DFT results

Calculations on AuCu3-type PrSn3 with DFT-r2SCAN yield a states at Fermi level with spin-orbit coupling of 0.65 per eV per atom.
With r²SCAN+rVV10, we obtain for triclinic C27H41NO8S (P1) an energy above hull of 164 meV/atom, a cohesive energy of 4.57 eV/atom and a density of 1.34 g/cm³.
Calculations on monoclinic La2ICl5 (Pm) with DFT-HSE06 yield a calculated least direct gap of 4.69 eV, a calculated band gap with spin-orbit coupling of 4.45 eV and a calculated least direct gap with spin-orbit coupling of 4.45 eV.
With r²SCAN+U, we obtain for rhombohedral MgAl4VO8 (R3m) a Neel temperature of 4.8 K, a mean field temperature of 8.9 K, a Curie Weiss temperature of -16 K, a magnon bandwidth of 2.2 meV, a fastest magnon speed of 1.6 km/s and a slowest magnon speed of 0.26 km/s.
With DFT-r2SCAN, we obtain for the 119Sn Mössbauer spectrum of AlSnF5 (Immm) an isomer shift against CaSnO3 or SnO2 (Sn) of 4.70 mm/s, a quadrupole splitting (Sn) of 0.46 mm/s, a field gradient Vzz (Sn) of -5.11 ×10²¹ V/m² and a field gradient's asymmetry (Sn) of 0.71.
With DFT-r2SCAN, we obtain for Sc3GaN (Pm-3m) a shear modulus of 95 GPa and a Young's modulus of 225 GPa.
With N12-SX, we obtain for orthorhombic Ba2Fe13O22 (Cmce) a net magnetic moment of 1.62 μB per atom.
With r²SCAN shifted to the HSE06 gap, we obtain for Ca2(O2)F2 (C2/m) a refractive index at 589 nm (at 40° from c) of 1.55, a refractive index at 589 nm (at 44° from a) of 1.58 and a refractive index at 589 nm (along b) of 1.67.